{"formula": "hexagonal Zr6PtSb2", "sg": "P-62m", "xc": "PBEsol + SOC", "superconducting energy gap [meV]": 0.023, "London magnetic penetration depth [nm]": 72, "coherence length [nm]": 2300, "phonon-enhanced Sommerfeld coefficient [mJ/(K² mol of formula units)]": 20, "total DOS at the Fermi level (both spins) [per eV per atom]": 0.70, "plasma frequency [eV]": 3.2}
{"formula": "orthorhombic Sc2Zn5Al", "sg": "Amm2", "xc": "DFT (r2SCAN)", "superconducting energy gap [meV]": 0.040, "London magnetic penetration depth [nm]": 51, "coherence length [nm]": 2100, "phonon-enhanced Sommerfeld coefficient [mJ/(K² mol of formula units)]": 11, "total DOS at the Fermi level (both spins) [per eV per atom]": 0.43, "plasma frequency [eV]": 4.6}
{"formula": "orthorhombic YPdZn", "sg": "Pnma", "xc": "DFT (r2SCAN)", "superconducting energy gap [meV]": 0.021, "London magnetic penetration depth [nm]": 56, "coherence length [nm]": 3800, "phonon-enhanced Sommerfeld coefficient [mJ/(K² mol of formula units)]": 4.6, "total DOS at the Fermi level (both spins) [per eV per atom]": 0.47, "plasma frequency [eV]": 4.1}
{"formula": "orthorhombic ScPtGe", "sg": "Pnma", "xc": "DFT (r2SCAN)", "superconducting energy gap [meV]": 0.090, "London magnetic penetration depth [nm]": 60, "coherence length [nm]": 870, "phonon-enhanced Sommerfeld coefficient [mJ/(K² mol of formula units)]": 3.7, "total DOS at the Fermi level (both spins) [per eV per atom]": 0.36, "plasma frequency [eV]": 4.0}
{"formula": "hexagonal Ca2IrAl3", "sg": "P6_3/mmc", "xc": "PBEsol + SOC", "superconducting energy gap [meV]": 0.027, "London magnetic penetration depth [nm]": 77, "coherence length [nm]": 2100, "phonon-enhanced Sommerfeld coefficient [mJ/(K² mol of formula units)]": 9.7, "total DOS at the Fermi level (both spins) [per eV per atom]": 0.50, "plasma frequency [eV]": 3.0}
{"formula": "Y3Ir2In3", "sg": "P-62m", "xc": "PBEsol + SOC", "superconducting energy gap [meV]": 0.19, "spread in the pairing gap Δ [%]": 61, "London magnetic penetration depth [nm]": 73, "coherence length [nm]": 280, "phonon-enhanced Sommerfeld coefficient [mJ/(K² mol of formula units)]": 19, "total DOS at the Fermi level (both spins) [per eV per atom]": 0.64}
{"formula": "Ti6Pd7Al16", "sg": "Fm-3m", "xc": "DFT (r2SCAN)", "superconducting energy gap [meV]": 0.42, "spread in the pairing gap Δ [%]": 67, "London magnetic penetration depth [nm]": 95, "coherence length [nm]": 120, "phonon-enhanced Sommerfeld coefficient [mJ/(K² mol of formula units)]": 33, "total DOS at the Fermi level (both spins) [per eV per atom]": 0.29}
{"formula": "tetragonal Ti4MoIr3", "sg": "I4/mmm", "xc": "PBEsol + SOC", "superconducting energy gap [meV]": 0.075, "London magnetic penetration depth [nm]": 66, "coherence length [nm]": 690, "phonon-enhanced Sommerfeld coefficient [mJ/(K² mol of formula units)]": 15, "total DOS at the Fermi level (both spins) [per eV per atom]": 0.57, "plasma frequency [eV]": 3.6}